| Compound | Symmetry | System | Functional | Remark | Result |
|---|---|---|---|---|---|
| tetragonal TaMoO₄ | I4₁md | - | r2SCAN+U and HSE06 | signs depend on the cell's orientation | piezoelectric matrix element e15 (stress-charge form) 0.69 C/m2; piezoelectric matrix element e31 (stress-charge form) 0.09 C/m2; piezoelectric matrix element e33 (stress-charge form) -2.25 C/m2 |
| monoclinic Ca₅ZnO₆ | C2/m | (010) surface plane, 14.9 Å film | HSE | - | surface ionization potential 4.2 eV |
| cubic Co₄InSe₈ | F-43m | V_{Co}[0], 26-atom cell, from the pure elements | r2SCAN+rVV10 | - | E_f 2.5 eV |
| triclinic NpCl₂F₂ | P-1 | - | r2SCAN+rVV10 shifted to the HSE06 gap | - | n(589 nm) at 52° from the b axis 1.70; RI at 589 nm (46° from the c axis) 1.71; RI at 589 nm (47° from the c axis) 2.01 |
| rhombohedral Ca₂AgRh₃O₈ | R3m | - | r²SCAN | - | linear pressure coefficient of E_g -7.6 meV/GPa; calculated dE_g/d ln V 1.07 eV; calculated a_V (lowest direct gap) 0.67 eV; logarithmic volume derivative of the magnetic moment 3.12; hydrostatic bulk modulus 140 GPa |
| trigonal ordered ZnTe₀.₅Se₀.₅ | P3m1 | conduction electrons | r2SCAN with spin–orbit coupling | - | Seebeck coefficient α for a doping density of 1e+18/cm³ at 900 K -382 μV K⁻¹; Seebeck coefficient α for a doping density of 1e+19/cm³ at 900 K -205 μV K⁻¹; Seebeck coefficient α for a doping density of 1e+20/cm³ at 900 K -74 μV K⁻¹ |
| rhombohedral Rb₂GeTeO₆ | R3 | - | HSE | - | calculated energy band gap 4.6 eV |
| rhombohedral PbZrO₃ | R-3 | - | r2SCAN and r2SCAN+rVV10 | - | highest polar LO phonon frequency 647 1/cm |
| monoclinic K₂Cr₂TiS₆ | C2/m | - | r²SCAN | - | average partial charge on potassium by Bader partitioning 0.82 e; average partial charge on chromium by Bader partitioning 1.42 e; average partial charge on titanium by Bader partitioning 1.92 e; average partial charge on sulfur by Bader partitioning -1.07 e |
| CrB-type WB | - | - | r²SCAN | - | intraband plasma frequency Ω_p 7.4 eV; Fermi-surface rms of the electron group velocity 0.76 ×10⁶ m/s; ω_log 24 meV; λ-weighted rms phonon frequency √⟨ω²⟩ 36 meV; EPC constant λ × second moment of the phonon energy ⟨ω²⟩ 870 meV²; phonon energy at which the cumulative electron-phonon coupling λ(ω) reaches half its total 19 meV |
| glassy Si–Ba–Ge–O (25.8 at.% Si, 6 at.% Ba, 3.5 at.% Ge and 64.7 at.% O) | - | - | r2SCAN+rVV10 | a learned potential made the glass | harmonic specific heat at 500 K 0.711 kJ/(kg K); harmonic specific heat at 600 K 0.752 kJ/(kg K) |
| Mg3GaSn2 | C2/c | - | r²SCAN | - | ρ × λ (worst axis) 16.3 ×10⁻¹⁶ Ω m² |